Within DFT (r2SCAN), HfTaAg (space group P4/nmm, #129) is found to have a unit cell volume of 112.9 Å³ and a number of formula units Z of 2.